Simulation summary

Na8CmSi6O18 (space group R-3m); r2SCAN; net magnetisation: 6 μB per formula unit; magnetization: 0.17 T